Within vdW-DF2, a (110) film of Ag3CuAl2 (about 9 Å thick (on the ordered crystal's own axes), with Pt for the outermost Ag) (remark: doubtful) is found to have an electronic DOS in a window of about ±0.2 eV centered on the Fermi energy of 0.266 states/eV per atom. Within HSE12s, ScPdAg (Cmcm) is found to have an electronic DOS in a window of about ±0.2 eV centered on the Fermi energy of 0.360 states/eV per atom. Within rev-vdW-DF2, BaAg2ZnSn (Imm2) is found to have an electronic DOS in a window of about ±0.2 eV centered on the Fermi energy of 0.370 states/eV per atom. V3C4 (Immm) (at the lattice parameters of V3B4) was studied in AM05, where its electronic DOS in a window of about ±0.2 eV centered on the Fermi energy equals 0.515 states/eV per atom. Within WC, NiAs-type beryllium telluride (P6_3/mmc) is found to have an electronic DOS in a window of about ±0.2 eV centered on the Fermi energy of 0.167 states/eV per atom and an average electron speed at the Fermi level of 5.559 10⁵ m/s. HfZr3Mo2Si4 (Amm2) ((001) biaxial strain, ε_∥ = +2%, ε_⊥ = 0) was studied in r2SCAN+SOC, where its electronic DOS in a window of about ±0.2 eV centered on the Fermi energy equals 0.342 states/eV per atom. divanadium carbide (V2C) (P-3m1) was studied in DFT (PBEsol), where its electronic DOS in a window of about ±0.2 eV centered on the Fermi energy equals 0.535 states/eV per atom. Within rSCAN, FeCo2Ga (Fm-3m) (+1.5% [111] uniaxial strain, lateral dimensions fixed) is found to have an electronic DOS in a window of about ±0.2 eV centered on the Fermi energy of 0.428 states/eV per atom, an average electron speed at the Fermi level of 4.647 10⁵ m/s, a spin polarization around the Fermi energy of -13.63 % and a largest atomic spin magnetic moment of 2.934 μ_B. Within DFT (PBEsol), Nb6VZn (I4/mmm) is found to have an electronic DOS in a window of about ±0.2 eV centered on the Fermi energy of 1.204 states/eV per atom, a G_Hill of 39.33 GPa, a Hill-averaged Young's modulus of 109.8 GPa, a C11 of 248.7 GPa, a C12 of 137.1 GPa and a C13 of 139.8 GPa. Within DFT (PBEsol), PdIn2 (P4/nmm) is found to have an electronic DOS in a window of about ±0.2 eV centered on the Fermi energy of 0.257 states/eV per atom, an intraband plasma frequency ω_p (isotropic average) of 5.944 eV, a Drude ħω_p (ab-plane component) of 6.766 eV, a Drude plasma energy ħω_p along the c axis of 3.800 eV, a bulk resistivity × MFP, directional mean of 14.88 10⁻¹⁶ Ω m² and a basal-plane ρλ of 11.89 10⁻¹⁶ Ω m². Within r2SCAN meta-GGA, MgHf2B6 (P6/mmm) is found to have an electronic DOS in a window of about ±0.2 eV centered on the Fermi energy of 0.154 states/eV per atom. Within SCAN+rVV10, Pu4SeS3 (Pm-3m) (biaxial ε_∥ = +1.6%, (001) plane) is found to have an electronic DOS in a window of about ±0.2 eV centered on the Fermi energy of 3.361 states/eV per atom, a spin polarization around the Fermi energy of 94.15 % and a largest atomic spin magnetic moment of 5.559 μ_B. Mg6Rh2Pt (P-3m1) (biaxial ε_∥ = -1%, (0001) plane) was studied in WC+SOC, where its electronic DOS in a window of about ±0.2 eV centered on the Fermi energy equals 0.290 states/eV per atom. Within r2SCAN meta-GGA, Sr2Li2CoO2S2 (I4/mmm) (uniaxially strained by -0.75% along [001]) is found to have an electronic DOS in a window of about ±0.2 eV centered on the Fermi energy of 0.221 states/eV per atom, a spin polarization around the Fermi energy of -75.76 %, a largest atomic spin magnetic moment of 2.208 μ_B, a strain energy per atom of 0.457 meV atom⁻¹ and a tension-positive uniaxial stress of -0.584 GPa. Within revTPSS, La2Rh3Au (R-3m) (at the lattice parameters of La2Rh3Ni) is found to have an electronic DOS in a window of about ±0.2 eV centered on the Fermi energy of 0.613 states/eV per atom. HfZrCu (P4/mmm) was studied in HSE06 hybrid DFT (remark: doubtful: the average over energy may be far from the value at the Fermi level itself, and can even change the other way), where its electronic DOS in a window of about ±0.2 eV centered on the Fermi energy equals 0.419 states/eV per atom. Within r2SCAN meta-GGA, CoSn4 (P4/nbm) (biaxial ε_∥ = +1%, (001) plane) (remark: doubtful) is found to have an electronic DOS in a window of about ±0.2 eV centered on the Fermi energy of 0.488 states/eV per atom, a strain energy per atom of 2.587 meV atom⁻¹ and an average in-plane stress (tensile positive) of 1.772 GPa. ZrMoS4 (Pm) was studied in TASK, where its electronic DOS in a window of about ±0.2 eV centered on the Fermi energy equals 0.494 states/eV per atom. Within MS0, Co4Ga3Sn (P4/mmm) is found to have an electronic DOS in a window of about ±0.2 eV centered on the Fermi energy of 0.416 states/eV per atom. BaRhAs2 (R-3m) was studied in r2SCAN+SOC, where its electronic DOS in a window of about ±0.2 eV centered on the Fermi energy equals 0.426 states/eV per atom and its average electron speed at the Fermi level equals 5.428 10⁵ m/s. Within HSE06 hybrid DFT, CaRuCuSi2 (I-4m2) is found to have an electronic DOS in a window of about ±0.2 eV centered on the Fermi energy of 0.442 states/eV per atom. Within HSE06 hybrid DFT, SiMnSe4 (C2/m) (biaxial ε_∥ = +0.5%, (100) plane) is found to have an electronic DOS in a window of about ±0.2 eV centered on the Fermi energy of 0.106 states/eV per atom, a spin polarization around the Fermi energy of 65.56 % and a largest atomic spin magnetic moment of 3.735 μ_B. SrMgZn2Ga2 (P-3m1) (at the lattice parameters of SrMgAg2Ga2) was studied in DFT (PBEsol), where its electronic DOS in a window of about ±0.2 eV centered on the Fermi energy equals 0.419 states/eV per atom. Within SCAN, MgNiPtZn (F-43m) (remark: doubtful: the cells may be in different spin or electronic states, so their differences needn't come from the stated change) is found to have an electronic DOS in a window of about ±0.2 eV centered on the Fermi energy of 0.433 states/eV per atom and an average electron speed at the Fermi level of 5.559 10⁵ m/s. HfTi2Te6 (P-31m) was studied in HSE06+D3(BJ), where its electronic DOS in a window of about ±0.2 eV centered on the Fermi energy equals 0.284 states/eV per atom, its G_Hill equals 31.93 GPa, its Hill-averaged Young's modulus equals 75.91 GPa, its C11 equals 92.31 GPa, its C12 equals 18.24 GPa and its C13 equals 18.93 GPa. Within DFT-LDA, hexagonal close-packed zirconium is found to have an electronic DOS in a window of about ±0.2 eV centered on the Fermi energy of 1.129 states/eV per atom and an average electron speed at the Fermi level of 2.928 10⁵ m/s. FeCo2Rh (Pmm2) was studied in DFT-LDA (remark: not the ground state), where its electronic DOS in a window of about ±0.2 eV centered on the Fermi energy equals 1.603 states/eV per atom, its average electron speed at the Fermi level equals 2.063 10⁵ m/s, its spin polarization around the Fermi energy equals 10.91 % and its largest atomic spin magnetic moment equals 2.153 μ_B. YScAg4 (Cmmm) was studied in rev-vdW-DF2, where its electronic DOS in a window of about ±0.2 eV centered on the Fermi energy equals 0.433 states/eV per atom. Within SG4, Sr3MgIn2 (P4/mmm) is found to have an electronic DOS in a window of about ±0.2 eV centered on the Fermi energy of 0.663 states/eV per atom. Within HSE06 hybrid DFT, TiSeTe (P3m1) (at the lattice parameters of MnSeTe) is found to have an electronic DOS in a window of about ±0.2 eV centered on the Fermi energy of 0.227 states/eV per atom and an average electron speed at the Fermi level of 2.650 10⁵ m/s. the (10-11) hexagonal tantalum diboride surface (16.6 Å slab) was studied in r2SCAN+SOC, where its electronic DOS in a window of about ±0.2 eV centered on the Fermi energy equals 0.250 states/eV per atom. Within DFT-LDA, InHfSb (P4/nmm) is found to have an electronic DOS in a window of about ±0.2 eV centered on the Fermi energy of 0.360 states/eV per atom.